Crystal, Space group, Case, Functional, Remark, Result
wollastonite (calcium metasilicate), "P-1, #2", "La_{Ca} defect, Wyckoff position 2i (0.26, 0.43, 0.7)", r²SCAN with HSE06 band edges, further charges may be stable, unpaired electrons (charge +1) 0.00; unpaired electrons (charge 0) 1
RbPb2LaCl8, "Pmmm, #47", -, r²SCAN+rVV10 shifted to the HSE06 gap, -, onset of direct absorption at 1 per μm 4.81 eV; theoretical onset above band gap 0.44 eV; onset of direct absorption at 10 per μm 5.09 eV; direct absorption at 589 nm 0.00 per μm; efficiency of an ideal solar cell 0.5 μm thick by direct absorption 0.0 %
HfPdAu4, C2/m, -, r2SCAN, -, mean Bader basin volume (Hf) 12.7 Å³; mean Bader basin volume (Pd) 16.3 Å³; mean Bader basin volume (Au) 18.7 Å³
MnNbPdSe4, "Cm, #8", -, r2SCAN, -, elastic constant (C44) 21.3 GPa; elastic constant (C55) 23.6 GPa; elastic constant (C66) 36.2 GPa; elastic constant (C15) 1.0 GPa; elastic constant (C25) -1.9 GPa; elastic constant (C35) -0.3 GPa
K2Sb2Te3S, "P1, #1", -, r²SCAN+rVV10, -, volume 35.5 Å³/atom
BaSrMnTeO6, "F-43m, #216", -, BEEF-vdW, not the ground state; doubtful: the cell and its end members may not have kept one structure, energy of mixing from Ba2MnTeO6 and Sr2MnTeO6 in the Fm-3m structure 4.851 meV/atom
Rh4In3Al, "P4/mmm, #123", -, r2SCAN, -, mean Bader charge (Rh) -1.01 e; mean Bader charge (In) 0.68 e; mean Bader charge (Al) 2.00 e
MoBO3, P6322, -, r²SCAN+U, without scattering by spins, lattice thermal conductivity along a at 300 K by the Boltzmann equation in r2SCAN+U 26.94 W/(m K); lattice thermal conductivity along b at 300 K by the Boltzmann equation in r2SCAN+U 26.94 W/(m K); lattice thermal conductivity along c at 300 K by the Boltzmann equation in r2SCAN+U 29.80 W/(m K); lattice thermal conductivity in its best direction at 300 K by the Boltzmann equation in r2SCAN+U 29.80 W/(m K); mean lattice thermal conductivity with one isotope of each element at 300 K by the Boltzmann equation in r2SCAN+U 29.97 W/(m K)
Ba2ScBi2, Ibam, -, r²SCAN+rVV10, -, states at the Fermi level per eV per atom of its element (Ba 5d) 0.23; states at the Fermi level per eV per atom of its element (Sc 3d) 0.68; states at the Fermi level per eV per atom of its element (Bi 6s) 0.003; states at the Fermi level per eV per atom of its element (Bi 6p) 0.018
BaAl2As2, P21/c, -, r²SCAN+rVV10, -, electron density of states mass 1.0 m_e; effective density of conduction states at 300 K 2.6e+19 per cm³; distance to the next conduction band 0.04 eV; hole mass 0.75 m_e; hole density of states mass 1.7 m_e; effective density of valence states at 300 K 5.6e+19 per cm³
MgHg2S3, Imm2, -, r²SCAN+rVV10, -, electron density of states mass 0.13 m_e; effective density of conduction states at 300 K 1.2e+18 per cm³; distance to the next conduction band 2.99 eV; hole mass 0.67 m_e; hole density of states mass 1.1 m_e; effective density of valence states at 300 K 3.1e+19 per cm³
Rb4RuO4, "C2/m, #12", -, SCAN+rVV10, -, largest spin moment on one atom 1.333 μB
MnAsO4·H2O, "C2/c, #15", -, r²SCAN+U, -, distance to the next valence band of its spin 0.00 eV
C-type dysprosium oxide, -, "P_{Dy} defect, position 24d, fractional coordinates 0.28, 0, 0.25, growth limit with the lowest E_form for this defect", r²SCAN with HSE06 band edges, further charges may be stable, formation energy with Fermi level in mid gap 1.64 eV
BaLaPd4In2, P-6m2, -, r2SCAN, -, colour CIELAB (L*) 71; colour CIELAB (a*) 3; colour CIELAB (b*) 4; colour CIELAB (C*) 5
KTlAgCl6, "C2, #5", -, HSE06, -, sizes of the largest moments within atomic spheres (Ag) 0.43 μB; sizes of the largest moments within atomic spheres (Cl) 0.12 μB